We ran r²SCAN on Ba8PtSi2O14 (C2/m, monoclinic) and found that its energy above the ground-state hull is 0.0 meV/atom, its atomisation energy per atom is 5.73 eV/atom, its theoretical density is 6.20 g cm⁻³ and its SOC-corrected formation energy is -2.887 eV/atom.
We ran r2SCAN+rVV10 on C4H9N4Sb (P-1) and found that its energy above the ground-state hull is 255 meV/atom, its atomisation energy per atom is 4.10 eV/atom, its theoretical density is 2.12 g cm⁻³ and its SOC-corrected formation energy is 0.006 eV/atom.